At the r2SCAN + SOC level, YBiSe3 (space group P21/m) (remark: The undoped crystal's own electrons and holes change the coefficient by 10 μV/K or more up to 10¹⁸ per cm³ at 900 K, and the second set's often at heavier doping and lower temperature too. Those values hang on the gap, and on giving electrons and holes the same relaxation time. r2SCAN usually makes a gap too narrow. HSE06 gives these bands a gap of 1.04 eV) shows a undoped conductivity over relaxation time (best conducting, 600 K) of 0.0019 ×10¹⁸ per Ω m s, a undoped conductivity over relaxation time (best conducting, 900 K) of 0.044 ×10¹⁸ per Ω m s, a undoped conductivity over relaxation time (second, 600 K) of 0.0015 ×10¹⁸ per Ω m s, a undoped conductivity over relaxation time (second, 900 K) of 0.043 ×10¹⁸ per Ω m s, a undoped conductivity over relaxation time (third, 600 K) of 0.00048 ×10¹⁸ per Ω m s and a undoped conductivity over relaxation time (third, 900 K) of 0.014 ×10¹⁸ per Ω m s. According to r2SCAN+rVV10, Cs$_{2}$SiBrCl$_{5}$ (space group I4mm, tetragonal) has an energy above hull of 15 meV/atom, a cohesive energy of 3.41 eV/atom and a density of 3.47 g/cm³. According to DFT-HSE06, Pt$_{3}$Rh (space group Pm$\bar{3}$m, cubic) (same cell size and shape as Mn$_{3}$Rh) has a lowest optical phonon at the zone centre (negative if imaginary) of 235.1 cm⁻¹. At the DFT-r2SCAN level, Sc$_{4}$TeSe (space group P2$_{1}$/m, monoclinic) shows a volume of 22.2 Å³ per atom. According to DFT-PBEsol, NaMgLa2 (space group Pmm2) has a formation energy of 0.11 eV per atom. According to r2SCAN+U+rVV10 shifted to the HSE06 gap, Rb$_{2}$FeBr$_{4}$ (space group P$\bar{1}$, triclinic) has a refractive index at long wavelengths of 1.71, an electronic permittivity of 2.94, a refractive index at 589 nm of 1.75, a birefringence at long wavelengths of 0.018, a birefringence at 589 nm of 0.020 and a Abbe number of 30. At the PET-OMAD-S (machine-learned potential) level, NiIr$_{5}$ (space group Cmmm, orthorhombic) (biaxially strained by +2% in the (001) plane) shows a volume of 13.9 Å³ per atom. According to DFT-r2SCAN, CaTiPd$_{2}$ (space group P4/mmm, tetragonal) has a nearest neighbours (Ti–Pd) of 2.68 Å and a nearest neighbours (Ca–Pd) of 3.15 Å. At the DFT-r2SCAN level, Ba2Au6SnSb (space group C2/m) shows a field gradient Vzz (Ba) of 1.06 ×10²¹ V/m², a quadrupole coupling size (Ba) of 6.02 MHz, a highest NQR line (Ba) of 3.03 MHz, a field gradient Vzz (Sn) of -7.08 ×10²¹ V/m² and a field gradient's asymmetry (Sn) of 0.87. According to WC, Sn$_{6}$SiO$_{8}$ (space group F$\bar{4}$3m, cubic) (remark: doubtful) has a hole mass (harmonic mean over directions) of 0.743 m_e. At the DFT-r2SCAN level, Sr$_{2}$Pd$_{3}$AuSi$_{4}$ (space group P$\bar{4}$m2, tetragonal) shows a states at the Fermi level per eV per atom of its element (Sr 4d) of 0.51, a states at the Fermi level per eV per atom of its element (Pd 4d) of 0.37, a states at the Fermi level per eV per atom of its element (Au 5d) of 0.15 and a states at the Fermi level per eV per atom of its element (Si 3p) of 0.53. At the DFT-r2SCAN level, Mg$_{2}$IrSi (space group P6$_{3}$/mmc, hexagonal) shows an electrons per atom (filled shells, Ir 5d) of 8.4, a band centre from the Fermi level (filled shells, Ir 5d) of -3.13 eV, an electrons per atom (filled shells, Si 3p) of 3.4 and a band centre from the Fermi level (filled shells, Si 3p) of -3.75 eV.